According to the study of adsorption in HSE06 (starting from r2SCAN's structures), the (110) surface of magnesium gallium oxide (Mg5Ga6O14) (space group #36) (slab: large) has a ΔE_ads(OH) at the HSE06 level of 0.19 eV.